Simulation summary

1. Ba₂MgCu₃Sb₄ (P-4m2): r2SCAN+rVV10 E_above_hull 15 meV/atom, cohesive energy of the solid 3.63 eV/atom, Fermi-level density of states 0.10 per eV per atom, bare linear specific-heat coefficient γb 2.4 mJ/(mol K²), calculated density 6.60 g/cm^3, heat of formation with spin-orbit effects included -0.641 eV/atom
2. NiPt₄Al (Cmmm): DFT (r2SCAN) E_above_hull 0.0 meV/atom, cohesive energy of the solid 5.70 eV/atom, Fermi-level density of states 0.51 per eV per atom, bare linear specific-heat coefficient γb 7.14 mJ/(mol K²), calculated density 16.94 g/cm^3, heat of formation with spin-orbit effects included -0.512 eV/atom
3. Ta5Rh4Pd (P4/mmm): DFT (r2SCAN) E_above_hull 42 meV/atom, cohesive energy of the solid 7.02 eV/atom, Fermi-level density of states 0.73 per eV per atom, bare linear specific-heat coefficient γb 17.1 mJ/(mol K²), calculated density 15.04 g/cm^3, heat of formation with spin-orbit effects included -0.458 eV/atom
4. TlScS₂ (P6₃/mmc): DFT (r2SCAN) constant-volume heat capacity at 50 K 32.8 J/(mol K), constant-volume heat capacity at 100 K 61.2 J/(mol K), constant-volume heat capacity at 200 K 86.0 J/(mol K), constant-volume heat capacity at 298 K 93.2 J/(mol K), constant-volume heat capacity at 600 K 98.0 J/(mol K), constant-volume heat capacity at 1000 K 99.2 J/(mol K)
5. MgCdHgSe₃ (Cm): DFT-PBEsol lowest zone-center optical phonon frequency (negative if imaginary) 30.51 cm-1, directionally averaged linear coefficient of thermal expansion (CTE) at 300 K 2.310 10⁻⁶/K, average Grüneisen parameter at 300 K 0.244, Cp(300 K) 142.74 J/(mol K), entropy S at T = 298.15 K 254.94 J/(mol K)
6. AgZnGaSe3 (I-42d): a learned potential, harmonic, on a structure that the potential relaxed and DFT didn't upper-to-lower edge frequency ratio of the lowest phonon band gap (machine-learning potential, 1 if no gap) 1.05, MLIP zero-point energy E_ZPE 27.8 meV/atom, vibrational entropy at 298 K from a machine-learning potential 229.8 J/(mol K)
7. GaAl3P3As (Pmm2): DFT-PBEsol lowest zone-center optical phonon frequency (negative if imaginary) 81.85 cm-1, directionally averaged linear coefficient of thermal expansion (CTE) at 300 K 3.499 10⁻⁶/K, average Grüneisen parameter at 300 K 0.514, Cp(300 K) 170.72 J/(mol K), entropy S at T = 298.15 K 193.76 J/(mol K)
8. NASICON Ti₂(PO₄)₃: DFT (r2SCAN) constant-volume heat capacity at 50 K 42 J/(mol K), constant-volume heat capacity at 100 K 114 J/(mol K), constant-volume heat capacity at 200 K 221 J/(mol K), constant-volume heat capacity at 298 K 282 J/(mol K), constant-volume heat capacity at 600 K 369 J/(mol K), constant-volume heat capacity at 1000 K 401 J/(mol K)
9. PtCuAl (C2/m): DFT (r2SCAN) E_above_hull 56 meV/atom, cohesive energy of the solid 5.07 eV/atom, Fermi-level density of states 0.34 per eV per atom, bare linear specific-heat coefficient γb 2.37 mJ/(mol K²), calculated density 11.65 g/cm^3, heat of formation with spin-orbit effects included -0.666 eV/atom
10. LuPdSi (Fdd2): PBEsol+DMFT Sommerfeld coefficient 3.891 mJ/(mol K²)
11. ThAgPO (P4/nmm): DFT (r2SCAN) vibrational contribution to the entropy at 50 K 15.6 J/(mol K), vibrational contribution to the entropy at 100 K 44.0 J/(mol K), vibrational contribution to the entropy at 200 K 92.0 J/(mol K), vibrational contribution to the entropy at 298 K 126.0 J/(mol K), vibrational contribution to the entropy at 600 K 192.0 J/(mol K), vibrational contribution to the entropy at 1000 K 242.0 J/(mol K)
12. La₂CrPd₃As₄ (P-4m2): DFT (r2SCAN) E_above_hull 56 meV/atom, cohesive energy of the solid 4.46 eV/atom, Fermi-level density of states 0.35 per eV per atom, bare linear specific-heat coefficient γb 8.1 mJ/(mol K²), calculated density 7.93 g/cm^3
13. Mg₂RhBi (P4/mmm): DFT (r2SCAN) E_above_hull 94 meV/atom, cohesive energy of the solid 3.10 eV/atom, Fermi-level density of states 0.35 per eV per atom, bare linear specific-heat coefficient γb 3.24 mJ/(mol K²), calculated density 7.32 g/cm^3, heat of formation with spin-orbit effects included -0.297 eV/atom
14. SmAuBi₂ (P4/nmm): r2SCAN+rVV10 (remark: 4f levels left out) E_above_hull 54 meV/atom, Fermi-level density of states 0.32 per eV per atom, bare linear specific-heat coefficient γb 3.04 mJ/(mol K²), calculated density 12.15 g/cm^3, heat of formation with spin-orbit effects included -0.621 eV/atom
15. ScPtIn (P-62m): DFT (r2SCAN) E_above_hull 0.0 meV/atom, cohesive energy of the solid 5.06 eV/atom, Fermi-level density of states 0.75 per eV per atom, bare linear specific-heat coefficient γb 5.31 mJ/(mol K²), calculated density 10.12 g/cm^3, heat of formation with spin-orbit effects included -1.018 eV/atom
16. TiSe₂ (R-3m), at 4 GPa: PBEsol+DMFT Sommerfeld coefficient 2.145 mJ/(mol K²)
17. a-Zr₀.₅Si₀.₃₁Ti₀.₁₉: DFT (r2SCAN) (remark: a learned potential made the glass) DOS(EF) 0.81 per eV per atom, bare linear-in-T coefficient of the electronic specific heat 2.3 ×10⁻⁴ k_B/K per atom
18. Ti₅NbIr₂ (P-4m2): DFT (r2SCAN) E_above_hull 0.0 meV/atom, cohesive energy of the solid 6.12 eV/atom, Fermi-level density of states 0.92 per eV per atom, bare linear specific-heat coefficient γb 17.28 mJ/(mol K²), calculated density 9.38 g/cm^3, heat of formation with spin-orbit effects included -0.616 eV/atom
19. TaCo2In (Fm-3m), (110) surface, 8.6 Å film: PBEsol+DMFT Sommerfeld coefficient 18.064 mJ/(mol K²)
20. LaPdIn₄Ga₂ (P4/mmm): DFT (r2SCAN) E_above_hull 0.0 meV/atom, cohesive energy of the solid 3.45 eV/atom, Fermi-level density of states 0.29 per eV per atom, bare linear specific-heat coefficient γb 5.52 mJ/(mol K²), calculated density 7.69 g/cm^3
21. CaPtTeO₆ (P312): DFT (r2SCAN) constant-volume heat capacity at 50 K 21.6 J/(mol K), constant-volume heat capacity at 100 K 61.2 J/(mol K), constant-volume heat capacity at 200 K 124.2 J/(mol K), constant-volume heat capacity at 298 K 162.9 J/(mol K), constant-volume heat capacity at 600 K 205.2 J/(mol K), constant-volume heat capacity at 1000 K 216.9 J/(mol K)
22. LiSrPO₄ (P6₁): DFT (r2SCAN) vibrational contribution to the entropy at 50 K 9.1 J/(mol K), vibrational contribution to the entropy at 100 K 34.3 J/(mol K), vibrational contribution to the entropy at 200 K 84.0 J/(mol K), vibrational contribution to the entropy at 298 K 126.0 J/(mol K), vibrational contribution to the entropy at 600 K 221.9 J/(mol K), vibrational contribution to the entropy at 1000 K 303.8 J/(mol K)
23. Rb₄NaF₆ (R-3c): DFT (r2SCAN) E_above_hull 46 meV/atom, cohesive energy of the solid 3.46 eV/atom, Fermi-level density of states 1.03 per eV per atom, bare linear specific-heat coefficient γb 26.6 mJ/(mol K²), calculated density 3.71 g/cm^3
24. V₅Si₃N (P6₃/mcm): r2SCAN, harmonic upper edge divided by lower edge of the lowest-frequency gap in the r2SCAN phonon spectrum (set to 1 without a gap) 1.06, r2SCAN zero-point vibrational energy 59.1 meV/atom, r²SCAN-calculated S_vib at 298 K 169.2 J/(mol K)